{"compound": "Y₆ZnBi₂", "space_group": "P6̄2m, No. 189", "method": "r²SCAN+rVV10", "theoretical E_gap with SO coupling [eV]": 0.00}
{"compound": "CaC2-type BaO₂", "system": "valence-band holes", "method": "r²SCAN + SOC", "highest power factor normalised by the relaxation time at 300 K [×10¹⁰ W/(m K² s)]": 25, "highest power factor normalised by the relaxation time at 600 K [×10¹⁰ W/(m K² s)]": 65, "highest power factor normalised by the relaxation time at 900 K [×10¹⁰ W/(m K² s)]": 92}
{"compound": "Sr2GaSn", "space_group": "Amm2", "method": "r2SCAN meta-GGA", "imaginary part of the interband dielectric function at 3 eV": 12, "imaginary part of the interband dielectric function at 5 eV": 5.6}
{"compound": "Ag₅Li₃", "space_group": "P4/mmm, No. 123", "system": "at 3 GPa", "method": "r2SCAN meta-GGA", "theoretical band-gap energy [eV]": 0.0}
{"compound": "Na₂ErSbS₄", "space_group": "P2/m, No. 10", "method": "r2SCAN meta-GGA", "remark": "4f levels left out", "energy above the hull (EAH) [meV per atom]": 29, "mass per unit volume [g/cm3]": 4.28, "formation enthalpy with spin-orbit coupling [eV per atom]": -1.445}
{"compound": "Y6Sn2BiTe3", "space_group": "C2/m", "method": "r²SCAN+rVV10", "hyperbolic window width [eV]": 0.00, "mean interband ε″ (800–2500 nm)": 6.7}
{"compound": "baddeleyite-type HfO₂", "system": "defect pair of Hf-site Sc and O-site N", "method": "PBE0", "trap level E_t − E_v (2+/+) [eV]": 2.01, "trap level E_t − E_v (+/2−) [eV]": 2.52}
{"compound": "YTaON₂", "space_group": "Pnma, No. 62", "method": "r2SCAN meta-GGA", "n(N 2p) per atom summed over filled states": 4.2, "normalized first moment of the occupied N 2p projected density of states about the VBM [eV]": -2.40}
{"compound": "L12 Cu₃Au", "space_group": "Pm3̄m, No. 221", "method": "BLYP", "unit-cell parameter a [Å]": 3.864, "experiment": "a = 3.748 Å (L1_2, 298 K)"}
{"compound": "GdPt2Si", "space_group": "Pnma", "method": "r2SCAN meta-GGA", "local magnetic moment on Gd [μB]": 7.05}
{"compound": "antiperovskite Sr₃GeO", "space_group": "Pnma, No. 62", "method": "r²SCAN+rVV10", "electron effective mass along b [m_e]": 0.14, "effective mass of electrons along the crystallographic a axis [m_e]": 0.38, "m_e* along c [m_e]": 0.43}
{"compound": "hexagonal ZrO", "system": "at 10 GPa", "method": "DFT-LDA", "average DOS within approximately ±0.2 eV of the Fermi level [states/eV per atom]": 0.048}
{"compound": "BGO (Bi₄Ge₃O₁₂)", "system": "Ge vacancy, at the chemical potential limit most favorable to the defect", "method": "r²SCAN with HSE06 band edges", "E_form at the VBM (q = -3) [eV]": 11.06, "E_form at the VBM (q = -4) [eV]": 12.30}
{"compound": "SrCoTeO6", "space_group": "C2", "method": "r²SCAN+U", "formation energy per atom [eV per atom]": -1.7}
{"compound": "Ta₃Te₂Se₄", "space_group": "P3m1, No. 156", "method": "r²SCAN+rVV10", "N_5d(E_F) of Ta in states/(eV·Ta atom)": 0.87, "N_5s(E_F) of Te in states/(eV·Te atom)": 0.005, "N_5p(E_F) of Te in states/(eV·Te atom)": 0.26, "N_4p(E_F) of Se in states/(eV·Se atom)": 0.11}
{"compound": "α-Al2O3", "space_group": "R-3c", "system": "Ti on Al's site next to Zr on Al's site", "method": "r2SCAN meta-GGA", "minimum computed energy of the pair at 3.85 Å relative to the pair at its shortest separation (total charge +2) [eV]": 0.06}
{"compound": "Na₅Hf₂F₁₃", "space_group": "C2/m, No. 12", "system": "Na vacancy, Wyckoff 4i, at 0.16 0 0.43 in direct coordinates", "method": "r²SCAN with HSE06 band edges", "remark": "further charges may be stable", "full width at half maximum of the emission band at 300 K for electron capture at charge 0 [eV]": 1.06}
{"compound": "MgAu2In", "space_group": "Pm", "method": "r2SCAN meta-GGA", "Mg-site V_zz [×10²¹ V/m²]": 0.17, "electric field gradient asymmetry η at the magnesium nucleus": 0.80, "modulus of the magnesium nuclear quadrupole coupling e²Qq/h [MHz]": 0.800, "maximum magnesium nuclear quadrupole resonance (NQR) frequency [MHz]": 0.219, "In-site V_zz [×10²¹ V/m²]": 6.55, "electric field gradient asymmetry η at the indium nucleus": 0.03}
{"compound": "GdCo₃B₂", "space_group": "P6/mmm, No. 191", "method": "r2SCAN meta-GGA", "maximum phonon frequency [cm^-1]": 633, "phonon band centre [cm^-1]": 305, "T_D derived from the average phonon frequency [K]": 584, "max. phononic bandgap width [cm^-1]": 57, "E_ZPE [meV per atom]": 56.6, "constant-volume specific heat (Cv, 298 K) [J/(g K)]": 0.344}
{"compound": "ordered MoSe₀.₅S₁.₅", "space_group": "P3m1, No. 156", "system": "valence-band holes", "method": "r²SCAN + SOC", "remark": "The undoped crystal's own electrons and holes change the coefficient by 10 μV/K or more up to 10¹⁹ per cm³ at 900 K, and the second set's often at heavier doping and lower temperature too. Those values hang on the gap, and on giving electrons and holes the same relaxation time. r2SCAN usually makes a gap too narrow. HSE06 gives these bands a gap of 1.16 eV", "thermoelectric power (TEP) at 900 K with doping of 1e+18 per cubic centimetre [uV/K]": 141, "thermoelectric power (TEP) at 900 K with doping of 1e+19 per cubic centimetre [uV/K]": 393, "thermoelectric power (TEP) at 900 K with doping of 1e+20 per cubic centimetre [uV/K]": 220, "thermoelectric power (TEP) at 900 K with doping of 1e+21 per cubic centimetre [uV/K]": 91}
{"compound": "Laves phase CsBi₂", "method": "r²SCAN+rVV10", "lightness (L*)": 92, "redness (a*)": 0.00, "b*": 14, "chroma (C*_ab)": 14}
{"compound": "Ca2LaBiO6", "space_group": "P21/c", "method": "r2SCAN meta-GGA", "Ca-site V_zz [×10²¹ V/m²]": -3.47, "electric field gradient asymmetry η at the calcium nucleus": 0.67, "modulus of the calcium nuclear quadrupole coupling e²Qq/h [MHz]": 3.43, "maximum calcium nuclear quadrupole resonance (NQR) frequency [MHz]": 0.699, "La-site V_zz [×10²¹ V/m²]": -15.5, "electric field gradient asymmetry η at the lanthanum nucleus": 0.86}
{"compound": "MgAg₆Ge", "space_group": "P4/mmm, No. 123", "method": "r2SCAN meta-GGA", "formation energy per atom [eV per atom]": 0.0}
{"compound": "CaNd₃Ru₄O₁₂", "space_group": "Pm, No. 6", "method": "r2SCAN meta-GGA", "mean atomic volume [Å^3/atom]": 12}